First-principles data

Zr2Pt2AlBi intermetallic (I-42d) / r²SCAN / static dielectric constant 22
Zr2AuAl intermetallic (I4/mmm) / r²SCAN / mean Bader charge (Zr) 1.11 e / mean Bader charge (Au) -1.95 e / mean Bader charge (Al) -0.26 e
amorphous SiN1.333, point defect Nb(Si), mean over sites / HSE06 (remark: this method failed its lab check in oxides; a learned potential made the glass) / effective correlation energy U (charge 0) 0.83 eV
cubic LaPb3(110) on cubic Al(110) / r2SCAN+rVV10 / work of separation 1.49 J/m² / shortest distance across 2.82 Å / contact potential -0.915 eV
SrCaBi4 (Pm) / r2SCAN+rVV10 / volume 32 Å³/atom
GaSiTe (R-3m), at 300 K / r2SCAN+rVV10 / median speed (heat carriers along the best direction) 1.8 km/s / median lifetime (heat carriers along the best direction) 80 ps
ZrMoGa intermetallic (Imma) / r²SCAN / field gradient Vzz (Zr) -2.55 ×10²¹ V/m² / field gradient's asymmetry (Zr) 0.55 / quadrupole coupling size (Zr) 10.8 MHz / highest NQR line (Zr) 3.08 MHz / field gradient Vzz (Mo) 3.62 ×10²¹ V/m² / field gradient's asymmetry (Mo) 0.21
Ca3Ga8Al3 intermetallic (Immm) / r²SCAN / volume 19 Å³/atom
Fe3Pd3Pt2 intermetallic (Pmmm) / r²SCAN / elastic constant (C44) 99.8 GPa / elastic constant (C55) 104 GPa / elastic constant (C66) 114 GPa
Mg8LaAg4 intermetallic (I4/mmm), point defect Pb(Ag), 12.5% Pb / MS-B86bl / density of states within about 0.4 eV of the Fermi level 0.460 states/eV per atom
TiNi14Si (C2/m) / r²SCAN / formation energy -0.2 eV/atom
BaY2MgO5 (Immm), electrons / r2SCAN with spin–orbit coupling / Seebeck coefficient at 300 K (doping 1e+18 per cm³) -461 μV/K / Seebeck coefficient at 300 K (doping 1e+19 per cm³) -267 μV/K / Seebeck coefficient at 300 K (doping 1e+20 per cm³) -102 μV/K / Seebeck coefficient at 300 K (doping 1e+21 per cm³) -29 μV/K
FrPbCO3F (P-6m2), (11-20) surface, 10.8 Å film / HSE06 (remark: doubtful: the cells may differ in a second way, such as a distortion that only some of them made, so their differences needn't come from the stated change) / computed band gap 4.7 eV
Nb2PdSn2 intermetallic (Pnma) / r²SCAN / formation energy -0.2 eV/atom
potassium lithium telluride KLiTe (P63/mmc) / rev-vdW-DF2 / lowest optical phonon at the zone centre (negative if imaginary) 53.68 cm⁻¹
barium magnesium iron oxide Ba3MgFe2O9 (P-3m1) / TASK / largest spin moment on one atom 2.779 μB
SrNi4Sn2 intermetallic (I4/mcm) / r2SCAN+rVV10 / magnetic moment 0.0 μB/atom
barium silver zirconium sulfide Ba2AgZrS5 (Cmc21) / r2SCAN+rVV10 / computed band gap 0.0 eV
Hf5Sn4 intermetallic (P63/mcm) / r²SCAN / rms displacement along one axis at 0 K (Hf) 0.032 Å / rms displacement along one axis at 0 K (Sn) 0.034 Å
Ti2Rh intermetallic (I4/mmm) / r²SCAN / states at the Fermi level 0.40 per eV per atom
tungsten molybdenum cobalt boride W2MoCoB3 (Cmcm) / r²SCAN / mean Bader charge (W) 0.88 e / mean Bader charge (Mo) 0.82 e / mean Bader charge (Co) -0.27 e / mean Bader charge (B) -0.77 e
K2SrP4O12 (I-4), interstitial H / HSE06 / transition level above valence band (+1/-1) 4.42 eV / transition level below conduction band (+1/-1) 3.22 eV
FeCN4H7S (P-1) / r2SCAN+rVV10 / density 1.90 g/cm³ / energy above competing phases 65 meV/atom / cohesive energy 3.93 eV/atom
MgZn2Ga intermetallic (Cmcm) / r²SCAN / states at the Fermi level per eV per atom of its element (Zn 3d) 0.007 / states at the Fermi level per eV per atom of its element (Ga 4s) 0.033 / states at the Fermi level per eV per atom of its element (Ga 4p) 0.35